First-principles data

Calculations on orthorhombic FeLa4Sb2Se10 in Pbcm, No. 57 with r2SCAN+rVV10 yield a largest spin moment within a sphere of 3.24 μB and a best other order less best altermagnet of -15 meV per magnetic atom.
With r2SCAN+U, we obtain for monoclinic In2CuF8 in C2/m, No. 12 a largest spin moment within a sphere of 0.82 μB.
With DFT (r2SCAN), we obtain for monoclinic Co2NbZr in P21/m, No. 11 a largest spin moment within a sphere of 0.96 μB.
With DFT (r2SCAN), we obtain for hexagonal In3Sc5La in P-62m, No. 189 a largest spin moment within a sphere of 0.30 μB.
Calculations on rhombohedral In3MnTl3Br8 in R-3m, No. 166 with r2SCAN+U+rVV10 yield a largest spin moment within a sphere of 4.59 μB.
Calculations on Nb2FeAl3 in P63/mmc with DFT (r2SCAN) yield a largest spin moment within a sphere of 2.32 μB, a mean spin splitting in the top 1 eV of filled states of 0.042 eV, a mean spin splitting in the bottom 1 eV of empty states of 0.050 eV, a largest spin polarisation of a current of 0.0 % and a best other order less best altermagnet of 45 meV per magnetic atom.
With r2SCAN+U, we obtain for monoclinic FeCaF5 in C2/c, No. 15 a largest spin moment within a sphere of 4.05 μB and a best other order less best altermagnet of -0.3 meV per magnetic atom.
Calculations on Na3Mn(CO3)(PO4) in P21/m with r2SCAN+U yield a largest spin moment within a sphere of 4.20 μB.
With r2SCAN+U+rVV10, we obtain for tetragonal CuCs2BrCl3 in I4mm, No. 107 a largest spin moment within a sphere of 0.56 μB.
With DFT (r2SCAN), we obtain for monoclinic Rh2Ag5F12 in C2/m, No. 12 a largest spin moment within a sphere of 0.44 μB.
Calculations on MnPtCu4 in C2/m with DFT (r2SCAN) yield a largest spin moment within a sphere of 3.97 μB.
Calculations on hexagonal Mn3TaHf2 in P63/mmc, No. 194 with DFT (r2SCAN) yield a largest spin moment within a sphere of 2.87 μB.
With DFT (r2SCAN), we obtain for monoclinic V2CrS4 in C2/m, No. 12 a largest spin moment within a sphere of 2.66 μB.
With DFT (r2SCAN), we obtain for monoclinic Ga2In3Co2Zr4 in P2/m, No. 10 a largest spin moment within a sphere of 1.02 μB.
Calculations on orthorhombic InMnLaS3 in Pnma, No. 62 with DFT (r2SCAN) yield a largest spin moment within a sphere of 4.05 μB and a best other order less best altermagnet of -55 meV per magnetic atom.
With DFT (r2SCAN), we obtain for Ca2AgCoN2 in Pmmm a largest spin moment within a sphere of 1.37 μB.